First-principles data

r2SCAN predicts that orthorhombic SnSbO4 [Cmmm, No. 65] (temperature: 300 K) has a heat capacity at constant volume (Cv) of 2.56 MJ/(m³ K) and a cubic force at classical thermal amplitudes (% of harmonic) of 14.

r2SCAN predicts that the (100) surface of NaPb2IO6 [Pa-3] has a specific surface energy of 0.62 J/m^2.

r2SCAN predicts that orthorhombic La2Zn2O5 [Pnma, No. 62] has a hull distance of 52 meV/atom, a cohesive energy per atom of 5.50 eV atom⁻¹ and a mass density of 6.49 g/cm³.

PBEsol predicts that cubic NaVBr6 [F-43m, No. 216] has a lowest optical phonon frequency at Γ (imaginary shown as negative) of -53.67 cm-1, an onset of the high-absorption region (α ≥ 10/μm) of 0.655 eV, a power reflection coefficient at 589 nm of 6.738 %, a refractive index at a wavelength of 589 nm of 1.680, an extinction coefficient at 589 nm of 0.152 and a refractive index at a wavelength of 193 nm of 1.664.